DFT results

[DFT (r2SCAN)] CaCu4Ge2 (space group R-3m): imaginary part of the interband dielectric function at 0.5 eV = 33, imaginary part of the interband dielectric function at 0.75 eV = 29, imaginary part of the interband dielectric function at 1 eV = 28, imaginary part of the interband dielectric function at 1.25 eV = 27, imaginary part of the interband dielectric function at 1.5 eV = 21, imaginary part of the interband dielectric function at 2 eV = 12
[DFT (r2SCAN)] MgZrSb (space group P4/nmm): imaginary part of the interband dielectric function at 0.5 eV = 2.3, imaginary part of the interband dielectric function at 0.75 eV = 2.6, imaginary part of the interband dielectric function at 1 eV = 2.5, imaginary part of the interband dielectric function at 1.25 eV = 2.9, imaginary part of the interband dielectric function at 1.5 eV = 5.3, imaginary part of the interband dielectric function at 2 eV = 13
[DFT (r2SCAN)] Y3Cu2Ga9 (space group Immm): imaginary part of the interband dielectric function at 3 eV = 20, imaginary part of the interband dielectric function at 5 eV = 7.9
[DFT (r2SCAN)] AuIn7Sr2 (space group P4mm): imaginary part of the interband dielectric function at 3 eV = 15, imaginary part of the interband dielectric function at 5 eV = 3.3
[DFT (r2SCAN)] Ag2AlZn8 (space group C2/m): imaginary part of the interband dielectric function at 3 eV = 9.6, imaginary part of the interband dielectric function at 5 eV = 2.2
[DFT (r2SCAN)] Ag4Mg2Sr3 (space group C2/m): imaginary part of the interband dielectric function at 3 eV = 3.1, imaginary part of the interband dielectric function at 5 eV = 2.6
[DFT (r2SCAN)] Al9BaPt (space group P63/mmc): imaginary part of the interband dielectric function at 3 eV = 20, imaginary part of the interband dielectric function at 5 eV = 4.4
[DFT (r2SCAN)] Al4Au8La (space group I4/mmm): imaginary part of the interband dielectric function at 0.5 eV = 81, imaginary part of the interband dielectric function at 0.75 eV = 59, imaginary part of the interband dielectric function at 1 eV = 54, imaginary part of the interband dielectric function at 1.25 eV = 33, imaginary part of the interband dielectric function at 1.5 eV = 26, imaginary part of the interband dielectric function at 2 eV = 17
[DFT (r2SCAN)] Ge4La3Rh2 (space group C2/m): imaginary part of the interband dielectric function at 3 eV = 13, imaginary part of the interband dielectric function at 5 eV = 8.9
[DFT (r2SCAN)] B2 DyZn: imaginary part of the interband dielectric function at 3 eV = 14, imaginary part of the interband dielectric function at 5 eV = 5.5
[DFT (r2SCAN)] CaP2U (space group R-3m): imaginary part of the interband dielectric function at 0.5 eV = 12, imaginary part of the interband dielectric function at 0.75 eV = 4.3, imaginary part of the interband dielectric function at 1 eV = 3.4, imaginary part of the interband dielectric function at 1.25 eV = 3.6, imaginary part of the interband dielectric function at 1.5 eV = 6.7, imaginary part of the interband dielectric function at 2 eV = 11
[DFT (r2SCAN)] Au2Ga3Sr2 (space group C2/m): imaginary part of the interband dielectric function at 0.5 eV = 75, imaginary part of the interband dielectric function at 0.75 eV = 48, imaginary part of the interband dielectric function at 1 eV = 29, imaginary part of the interband dielectric function at 1.25 eV = 20, imaginary part of the interband dielectric function at 1.5 eV = 17, imaginary part of the interband dielectric function at 2 eV = 13
[DFT (r2SCAN)] AuLa2PtZn4 (space group Amm2): imaginary part of the interband dielectric function at 3 eV = 11, imaginary part of the interband dielectric function at 5 eV = 6.1
[DFT (r2SCAN)] IrPd5 (space group Cmmm): imaginary part of the interband dielectric function at 3 eV = 11, imaginary part of the interband dielectric function at 5 eV = 4.4
[DFT (r2SCAN)] AuIn2Mg5 (space group Pbam): imaginary part of the interband dielectric function at 0.5 eV = 157, imaginary part of the interband dielectric function at 0.75 eV = 86, imaginary part of the interband dielectric function at 1 eV = 57, imaginary part of the interband dielectric function at 1.25 eV = 46, imaginary part of the interband dielectric function at 1.5 eV = 36, imaginary part of the interband dielectric function at 2 eV = 20
[DFT (r2SCAN)] AuHfPt (space group P4/nmm): imaginary part of the interband dielectric function at 3 eV = 18, imaginary part of the interband dielectric function at 5 eV = 16
[DFT (r2SCAN)] RhPdAl4 (space group C2/m): imaginary part of the interband dielectric function at 0.5 eV = 12, imaginary part of the interband dielectric function at 0.75 eV = 10, imaginary part of the interband dielectric function at 1 eV = 19, imaginary part of the interband dielectric function at 1.25 eV = 21, imaginary part of the interband dielectric function at 1.5 eV = 19, imaginary part of the interband dielectric function at 2 eV = 21
[DFT (r2SCAN)] B2Fe5Nb2Si (space group P4/mbm): imaginary part of the interband dielectric function at 3 eV = 25, imaginary part of the interband dielectric function at 5 eV = 12
[DFT (r2SCAN)] MgAu2 (space group Cmcm): imaginary part of the interband dielectric function at 3 eV = 6.6, imaginary part of the interband dielectric function at 5 eV = 4.3
[DFT (r2SCAN)] A15 HgTi3 (space group Pm-3n): imaginary part of the interband dielectric function at 3 eV = 12, imaginary part of the interband dielectric function at 5 eV = 6.5
[DFT (r2SCAN)] La3Zn3Al8 (space group Immm): imaginary part of the interband dielectric function at 3 eV = 16, imaginary part of the interband dielectric function at 5 eV = 7.1
[DFT (r2SCAN)] Cu2LaMg6 (space group P4/mmm): imaginary part of the interband dielectric function at 3 eV = 5.3, imaginary part of the interband dielectric function at 5 eV = 2.3
[DFT (r2SCAN)] Pt2ScZn4 (space group P42/mnm): imaginary part of the interband dielectric function at 3 eV = 13, imaginary part of the interband dielectric function at 5 eV = 6.3
[DFT (r2SCAN)] Al3MgSr2 (space group R-3m): imaginary part of the interband dielectric function at 0.5 eV = 40, imaginary part of the interband dielectric function at 0.75 eV = 36, imaginary part of the interband dielectric function at 1 eV = 36, imaginary part of the interband dielectric function at 1.25 eV = 25, imaginary part of the interband dielectric function at 1.5 eV = 19, imaginary part of the interband dielectric function at 2 eV = 15
[DFT (r2SCAN)] CaGaInLa (space group F-43m): imaginary part of the interband dielectric function at 3 eV = 6.6, imaginary part of the interband dielectric function at 5 eV = 4.9
[DFT (r2SCAN)] Ga2MgPd8 (space group C2/m): imaginary part of the interband dielectric function at 3 eV = 10, imaginary part of the interband dielectric function at 5 eV = 5.6
[DFT (r2SCAN)] Ru2Si2Sm (space group I4/mmm): imaginary part of the interband dielectric function at 0.5 eV = 39, imaginary part of the interband dielectric function at 0.75 eV = 30, imaginary part of the interband dielectric function at 1 eV = 16, imaginary part of the interband dielectric function at 1.25 eV = 14, imaginary part of the interband dielectric function at 1.5 eV = 9.7, imaginary part of the interband dielectric function at 2 eV = 16
[DFT (r2SCAN)] Al3FeNb2 (space group P63/mmc): imaginary part of the interband dielectric function at 3 eV = 17, imaginary part of the interband dielectric function at 5 eV = 7.9
[r2SCAN+rVV10] RbSbTe3Zn (space group Cmcm): imaginary part of the interband dielectric function at 0.5 eV = 16, imaginary part of the interband dielectric function at 0.75 eV = 9.4, imaginary part of the interband dielectric function at 1 eV = 8.7, imaginary part of the interband dielectric function at 1.25 eV = 2.5, imaginary part of the interband dielectric function at 1.5 eV = 7.8, imaginary part of the interband dielectric function at 2 eV = 5.5
[DFT (r2SCAN)] GeHf2Pd2 (space group P4/mbm): imaginary part of the interband dielectric function at 0.5 eV = 33, imaginary part of the interband dielectric function at 0.75 eV = 31, imaginary part of the interband dielectric function at 1 eV = 35, imaginary part of the interband dielectric function at 1.25 eV = 43, imaginary part of the interband dielectric function at 1.5 eV = 33, imaginary part of the interband dielectric function at 2 eV = 24
[DFT (r2SCAN)] Cu5YZn7 (space group Imm2): imaginary part of the interband dielectric function at 0.5 eV = 167, imaginary part of the interband dielectric function at 0.75 eV = 80, imaginary part of the interband dielectric function at 1 eV = 49, imaginary part of the interband dielectric function at 1.25 eV = 25, imaginary part of the interband dielectric function at 1.5 eV = 18, imaginary part of the interband dielectric function at 2 eV = 13
[DFT (r2SCAN)] shandite-type Ni3S2Tl2: imaginary part of the interband dielectric function at 3 eV = 13, imaginary part of the interband dielectric function at 5 eV = 5.2